Calculated properties

Q: What does VASP (PBEsol with hybrid band edges) give for silicon containing 10^20.62 gallium atoms per cm³ and grown at 900 °C (remark: in holes, at the solubility limit)?
A: The log₁₀(doping limit/cm⁻³) is 19.47.

Q: What does VASP (PBEsol) give for GaSb:Be (N_Be = 10^20.54 cm⁻³, T_growth = 700 °C, anion share = 1) (remark: in holes, at the solubility limit)?
A: The log₁₀(doping limit/cm⁻³) is 20.56.